Calculated properties

Compound	Space group	Functional	Result
TlAsO2	Cc	rev-vdW-DF2	cell volume (16 atoms) 305.6 Å³
Ba6NiAu	P-31c	vdW-DF2	unit-cell volume 810.7 Å³; number of formula units Z 2; volume per atom 50.67 Å³
D022 Al3Ta	-	PBE	cell volume (Z = 2) 127.9 Å³
tetragonal AlRe4V2W	I4/mmm	r2SCAN	unit cell volume (16 atoms) 228.2 Å³
monoclinic Al2InMg2Rh	C2/m	PET-MAD-S 1.6 (machine-learned potential)	volume of the conventional unit cell (Z = 2) 216.8 Å³; volume per atom 18.06 Å³
TiW2CN2	P-6m2	PBE	unit cell volume 61.28 Å³; number of atoms in the cell 6
trigonal Hg8SSe4Te3	P3m1	PBE	unit cell volume (16 atoms) 521.4 Å³
rhombohedral PSe2Y4	R-3m	r²SCAN+rVV10	cell volume (hexagonal axes, Z = 3) 531.1 Å³; volume per atom 25.29 Å³
monoclinic MoO5Sb	Cc	r²SCAN+rVV10	unit cell volume (56 atoms) 697.2 Å³; volume per atom 12.45 Å³
monoclinic Eu2IrLiO6	P21/c	PBE	cell volume V (Z = 2) 242.2 Å³
Ta3Fe2Si3	Cmcm	r2SCAN	unit cell volume 438.7 Å³; number of formula units Z 4; volume per atom 13.71 Å³
PtAuAl4	P4/mmm	PET-MAD-S 1.6 (machine-learned potential)	cell volume V 106.2 Å³; number of formula units Z 1